First-principles data

According to Boltzmann equation in r2SCAN+rVV10, Mo2TeSe3 (Pbcm) (temperature: 300) has an isotropic average of the lattice thermal conductivity tensor at room temperature (Boltzmann transport, r2SCAN meta-GGA) of 21.47 W/mK, a smallest principal value of the lattice thermal conductivity tensor at room temperature from the Boltzmann transport equation with r²SCAN of 2.05 W/mK, a κ_L anisotropy (max/min) at room temperature from the r²SCAN phonon BTE of 15.98, an average frequency-normalised phonon linewidth at room temperature (Boltzmann transport, r2SCAN) of 0.34 % and a wave-like tunneling fraction of the lattice thermal conductivity at room temperature from the Boltzmann transport equation with r2SCAN of 0.36 %.
At the Boltzmann equation in r2SCAN level, Ga2Si2O7 (P-1) (temperature: 300) shows an isotropic average of the lattice thermal conductivity tensor at room temperature (Boltzmann transport, r2SCAN meta-GGA) of 14.13 W/mK, a r2SCAN phonon thermal conductivity κ_ph in the direction of poorest heat conduction at room temperature of 11.04 W/mK, a κ_L anisotropy (max/min) at room temperature from the r²SCAN phonon BTE of 1.50, an average frequency-normalised phonon linewidth at room temperature (Boltzmann transport, r2SCAN) of 1.47 % and a wave-like tunneling fraction of the lattice thermal conductivity at room temperature from the Boltzmann transport equation with r2SCAN of 1.95 %.
At the Boltzmann equation in r2SCAN+rVV10 level, CaMgSe2 (R-3m) (temperature: 300) shows an isotropic average of the lattice thermal conductivity tensor at room temperature (Boltzmann transport, r2SCAN meta-GGA) of 6.56 W/mK, a lattice thermal conductivity along the least conductive direction at room temperature (dispersion-corrected r2SCAN) of 6.10 W/mK, a κ_L anisotropy (max/min) at room temperature from the r²SCAN phonon BTE of 1.22, an average frequency-normalised phonon linewidth at room temperature (Boltzmann transport, r2SCAN) of 1.90 % and a wave-like tunneling fraction of the lattice thermal conductivity at room temperature from the Boltzmann transport equation with r2SCAN of 3.00 %.
According to Boltzmann equation in r2SCAN+rVV10, Se8S (C2) (temperature: 300) (remark: relaxed again to a volume 9% smaller than its try's) has an isotropic average of the lattice thermal conductivity tensor at room temperature (Boltzmann transport, r2SCAN meta-GGA) of 1.58 W/mK, a smallest principal value of the lattice thermal conductivity tensor at room temperature from the Boltzmann transport equation with r²SCAN of 0.63 W/mK, a κ_L anisotropy (max/min) at room temperature from the r²SCAN phonon BTE of 5.42, an average frequency-normalised phonon linewidth at room temperature (Boltzmann transport, r2SCAN) of 3.13 % and a wave-like tunneling fraction of the lattice thermal conductivity at room temperature from the Boltzmann transport equation with r2SCAN of 8.29 %.
At the Boltzmann equation in r2SCAN level, TmHS (P-6m2) (temperature: 300) shows an isotropic average of the lattice thermal conductivity tensor at room temperature (Boltzmann transport, r2SCAN meta-GGA) of 24.34 W/mK, a r2SCAN phonon thermal conductivity κ_ph in the direction of poorest heat conduction at room temperature of 22.4 W/mK, a κ_L anisotropy (max/min) at room temperature from the r²SCAN phonon BTE of 1.13, an average frequency-normalised phonon linewidth at room temperature (Boltzmann transport, r2SCAN) of 0.45 % and a wave-like tunneling fraction of the lattice thermal conductivity at room temperature from the Boltzmann transport equation with r2SCAN of 0.07 %.